Simulation summary

Formula  Symmetry  Case  Method  Electronic heat capacity coefficient γ [mJ/(mol K²)]
tetragonal SrNi2Si2N  I4/mmm, no. 139  +2% uniaxial deformation along [100]  PBEsol+DMFT  5.514